First-principles data

r²SCAN predicts that Sr<sub>2</sub>ScPd<sub>4</sub>Ge<sub>3</sub> (P-4m2, No. 115) has a Sc 3d orbital occupancy per atom of 1.8, a normalized first moment of the occupied Sc 3d projected density of states about E<sub>F</sub> of -2.22 eV, a Pd 4d orbital occupancy per atom of 9.3, a normalized first moment of the occupied Pd 4d projected density of states about E<sub>F</sub> of -3.53 eV, a Ge 4s orbital occupancy per atom of 1.5 and a normalized first moment of the occupied Ge 4s projected density of states about E<sub>F</sub> of -8.79 eV.

r²SCAN+U predicts that CuPdO<sub>2</sub> (Pmmm, No. 47) has a Cu 3d orbital occupancy per atom of 9.3, a normalized first moment of the occupied Cu 3d projected density of states about E<sub>F</sub> of -5.02 eV, a Pd 4d orbital occupancy per atom of 8.5, a normalized first moment of the occupied Pd 4d projected density of states about E<sub>F</sub> of -3.15 eV, an O 2p orbital occupancy per atom of 5.0 and a normalized first moment of the occupied O 2p projected density of states about E<sub>F</sub> of -5.43 eV.

r²SCAN+rVV10 predicts that Ba<sub>2</sub>IrAgN (P4/mmm, No. 123) has a Ba 5p orbital occupancy per atom of 5.9, a normalized first moment of the occupied Ba 5p projected density of states about E<sub>F</sub> of -13.78 eV, an Ir 5d orbital occupancy per atom of 7.8, a normalized first moment of the occupied Ir 5d projected density of states about E<sub>F</sub> of -2.80 eV, an Ag 4d orbital occupancy per atom of 9.9 and a normalized first moment of the occupied Ag 4d projected density of states about E<sub>F</sub> of -5.02 eV.

r²SCAN+rVV10 gives W<sub>3</sub>Te<sub>2</sub>Se<sub>4</sub> (P-6m2, No. 187) a W 5d orbital occupancy per atom of 5.1, a VBM-referenced center of mass of the occupied W 5d partial DOS of -3.08 eV, a Te 5s orbital occupancy per atom of 1.8, a VBM-referenced center of mass of the occupied Te 5s partial DOS of -11.37 eV, a Te 5p orbital occupancy per atom of 4.1 and a VBM-referenced center of mass of the occupied Te 5p partial DOS of -3.33 eV.

r²SCAN+rVV10 gives C<sub>14</sub>H<sub>20</sub>O<sub>2</sub>S (P1, No. 1) a S 3p orbital occupancy per atom of 2.8 and a VBM-referenced center of mass of the occupied S 3p partial DOS of -4.81 eV.

r²SCAN gives Hf3SnC (Cmcm) a C 2p orbital occupancy per atom of 3.3 and a normalized first moment of the occupied C 2p projected density of states about E<sub>F</sub> of -3.67 eV.

r²SCAN gives La<sub>5</sub>Rh<sub>3</sub>Al<sub>2</sub> (I2<sub>1</sub>3, No. 199) a La 5d orbital occupancy per atom of 2.2, a normalized first moment of the occupied La 5d projected density of states about E<sub>F</sub> of -2.05 eV, a La 4f orbital occupancy per atom of 0.2, a normalized first moment of the occupied La 4f projected density of states about E<sub>F</sub> of -1.80 eV, a Rh 4d orbital occupancy per atom of 8.3 and a normalized first moment of the occupied Rh 4d projected density of states about E<sub>F</sub> of -2.76 eV.

r²SCAN+rVV10 gives La<sub>4</sub>AsP<sub>2</sub>Te (P2/m, No. 10) a La 5d orbital occupancy per atom of 2.0, a La 4f orbital occupancy per atom of 0.2, a normalized first moment of the occupied La 4f projected density of states about E<sub>F</sub> of -2.13 eV, an As 4s orbital occupancy per atom of 1.5, a normalized first moment of the occupied As 4s projected density of states about E<sub>F</sub> of -10.19 eV and an As 4p orbital occupancy per atom of 3.8.

r²SCAN gives K<sub>3</sub>SrAc<sub>2</sub>O<sub>6</sub> (C2/m, No. 12) an O 2p orbital occupancy per atom of 5.0 and a normalized first moment of the occupied O 2p projected density of states about E<sub>F</sub> of -1.09 eV.

r²SCAN predicts that FeRh4CuAl2 (P4/mmm) has a Fe 3d orbital occupancy per atom of 6.3, a normalized first moment of the occupied Fe 3d projected density of states about E<sub>F</sub> of -3.91 eV, a Rh 4d orbital occupancy per atom of 8.5, a normalized first moment of the occupied Rh 4d projected density of states about E<sub>F</sub> of -2.68 eV, a Cu 3d orbital occupancy per atom of 9.7 and a normalized first moment of the occupied Cu 3d projected density of states about E<sub>F</sub> of -2.39 eV.

r²SCAN+U gives Co<sub>3</sub>Ti<sub>3</sub>Te<sub>2</sub>O<sub>16</sub> (Cm, No. 8) a Co 3d orbital occupancy per atom of 7.1, a VBM-referenced center of mass of the occupied Co 3d partial DOS of -3.28 eV, a Ti 3d orbital occupancy per atom of 1.9, a VBM-referenced center of mass of the occupied Ti 3d partial DOS of -3.91 eV, a Te 5s orbital occupancy per atom of 0.7 and a VBM-referenced center of mass of the occupied Te 5s partial DOS of -10.33 eV.

r²SCAN+rVV10 predicts that TlBiSnCl<sub>6</sub> (P4<sub>2</sub>nm, No. 102) has a Sn 5s orbital occupancy per atom of 1.9, a VBM-referenced center of mass of the occupied Sn 5s partial DOS of -4.82 eV, a Sn 5p orbital occupancy per atom of 1.3, a Cl 3p orbital occupancy per atom of 5.4 and a VBM-referenced center of mass of the occupied Cl 3p partial DOS of -2.72 eV.